First-principles data

Formula & Space group & Functional & K0 [GPa] \\
\hline
ZrRh2Cu & I4/mmm & SevenNet-0 (machine-learned potential) & 200 \\
TiVO4 & Cm & r²SCAN+U & 175 \\
AgZn2AlS4 & I-42m & DFT-r2SCAN & 75 \\
Zr6GaTe2 & P-62m & DFT-r2SCAN & 117 \\
Ta2Te3 & C2/m & r²SCAN+rVV10 & 43 \\
Ca3PdAu2Sn3 & P-62m & r²SCAN+rVV10 & 72 \\
CuCrZrS4 & Imma & DFT-r2SCAN & 90 \\
CaRh3SiGe & P-6m2 & DFT-HSE06 & 160 \\
MgCd2Y3Cu3 & Amm2 & DFT-r2SCAN & 73 \\
BeAg2SnS4 & I-42m & DFT-PBEsol & 70 \\
CaCu4Ga & P-6m2 & DFT-r2SCAN & 99 \\
KNbSe2 & Cm & r²SCAN+rVV10 & 56 \\
TlCuPO4 & C2/c & DFT-r2SCAN & 30 \\
CaCo2GeC & Cmcm & DFT-r2SCAN & 138 \\
V6IrAs & Pm-3 & DFT-r2SCAN & 225 \\
Y4IrIn3 & P4/mmm & DFT-r2SCAN & 71 \\